Q: What does r2SCAN meta-GGA give for Y4Rh2Pd in I-42d?
A: The reflectance (450 nm) is 52 %, the reflectance (550 nm) is 56 %, the reflectance (633 nm) is 57 % and the reflectance (650 nm) is 56 %.

Q: What does r2SCAN meta-GGA give for Ca3NiCu8 in No. 166?
A: The mean Bader basin volume (Ca) is 13.2 Å³, the mean Bader basin volume (Ni) is 17.9 Å³ and the mean Bader basin volume (Cu) is 16.1 Å³.

Task: estimate the GW (G0W0 from r2SCAN) result for Zn2SnSiAs4 in No. 82.
Answer: calculated band gap 1.41 eV

Q: What does SCAN+rVV10 give for the point defect Mg_Ni^{0} in MgTiNi in No. 129 (24-atom cell)?
A: The density of states within about 0.4 eV of the Fermi level is 0.743 states/eV per atom.

Task: estimate the r2SCAN meta-GGA result for Ca2MgAu2Ga3 in No. 8.
Answer: mean Bader charge (Ca) 1.38 e, mean Bader charge (Mg) 1.44 e, mean Bader charge (Au) -1.69 e and mean Bader charge (Ga) -0.27 e

Task: estimate the r2SCAN+rVV10 result for LaYBi in No. 139.
Answer: field gradient Vzz (Bi) -0.33 ×10²¹ V/m², field gradient's asymmetry (Bi) 0.00, quadrupole coupling size (Bi) 3.39 MHz and highest NQR line (Bi) 0.565 MHz

Task: estimate the r2SCAN meta-GGA result for ZnHfN in No. 129.
Answer: volume 12.4 Å³ per atom

Task: estimate the r2SCAN meta-GGA result for RbK2AcF6 in C2/m.
Answer: volume 22.6 Å³ per atom

Task: estimate the r2SCAN meta-GGA result for TlCuZrSe3 in No. 63.
Answer: electron mass (along a) 0.27 m_e, electron mass (along c) 2.4 m_e and electron mass (along b) 4.4 m_e

Q: What does r2SCAN meta-GGA give for MgInGa in P-62m?
A: The nearest neighbours (Mg–Ga) is 2.77 Å and the nearest neighbours (In–Ga) is 2.90 Å.

Task: estimate the r2SCAN meta-GGA result for CoAlGe in Pnma (remark: the magnetic order is undecided).
Answer: largest atomic moment 0.11 μB, magnetisation 0.03 T, size of the spin polarisation at Fermi level 6 % and lead of parallel spins over the best other order 1 meV per magnetic atom

Task: estimate the r2SCAN meta-GGA result for MgPd4Zn in No. 12.
Answer: bulk modulus 144 GPa

Q: What does r2SCAN meta-GGA give for HfCrZn11 in No. 12?
A: The states at the Fermi level is 0.25 per eV per atom.

Q: What does r2SCAN+SOC give for Cu3AuIn8 in P422?
A: The calculated band gap is 0.00 eV.

Q: What does r2SCAN meta-GGA give for Sr4MgRu3O12 in Im-3m?
A: The field gradient Vzz (Sr) is -1.94 ×10²¹ V/m², the field gradient's asymmetry (Sr) is 0.53, the quadrupole coupling size (Sr) is 14.3 MHz, the highest NQR line (Sr) is 2.33 MHz, the field gradient Vzz (Mg) is -0.41 ×10²¹ V/m² and the field gradient's asymmetry (Mg) is 0.00.

Q: What does r2SCAN+rVV10 give for CuTeSeCl in No. 14?
A: The isochoric specific heat at 298 K is 0.313 J/(g K).

Task: estimate the HSE06 hybrid DFT result for TaSe4 in P4/mcc.
Answer: calculated band gap with spin-orbit coupling 0.00 eV

Task: estimate the r2SCAN meta-GGA result for RuIr3Ga4 in No. 139.
Answer: states at the Fermi level per eV per atom of its element (Ru 4d) 0.26, states at the Fermi level per eV per atom of its element (Ir 5d) 0.20, states at the Fermi level per eV per atom of its element (Ga 4s) 0.037 and states at the Fermi level per eV per atom of its element (Ga 4p) 0.064

Task: estimate the r2SCAN+U result for Cu3PO4 in No. 218.
Answer: net magnetic moment 0.00 μB per atom

Q: What does r2SCAN meta-GGA give for Zr4C3Cl2 in No. 164?
A: The net magnetic moment is 0.00 μB per atom.

Q: What does r2SCAN meta-GGA give for CaY2SnC in No. 123?
A: The resistivity times mean free path along worst axis is 112 ×10⁻¹⁶ Ω m².

Task: estimate the HSE06 hybrid DFT result for SrCa2Au in No. 99.
Answer: density of states within about 0.2 eV of the Fermi level 0.739 states/eV per atom and mean Fermi velocity 4.470 10⁵ m/s

Task: estimate the r2SCAN with HSE06 band edges result for the point defect N_O in Ba2LaTaO6 in No. 12 (site 8j at 0.04 0.27 0.31, in the growth that favours it most) (remark: further charges may be stable).
Answer: formation energy with Fermi level at valence band top (charge +3) -3.06 eV, formation energy with Fermi level at valence band top (charge +2) -1.82 eV, formation energy with Fermi level at valence band top (charge +1) 0.09 eV, formation energy with Fermi level at valence band top (charge 0) 2.16 eV and formation energy with Fermi level at valence band top (charge -1) 4.18 eV

Q: What does r2SCAN+rVV10 give for Zn4MnTe4Se in No. 82?
A: The hole mass (in the ab plane) is 0.84 m_e and the hole mass (along c) is 0.73 m_e.